## BiGaPd$_{5}$ (space group P4/mmm)
hybrid DFT (HSE06) results
computed E$_{gap}$: 0.0 eV

## IF$_{7}$ (iodine(VII) fluoride) (space group Aea2)
hybrid DFT (HSE06) results
computed E$_{gap}$: 4.2 eV